First-principles data

Task: estimate the r2SCAN+rVV10 result for orthorhombic LaY₄Te₆ in Cmcm, #63.
Answer: maximum plasma frequency over all directions 3.41 eV and plasma frequency spread Δω_p (max − min) 2.27 eV

Task: estimate the r2SCAN+rVV10 result for ThRhSn in P-62m.
Answer: maximum plasma frequency over all directions 2.93 eV and plasma frequency spread Δω_p (max − min) 1.28 eV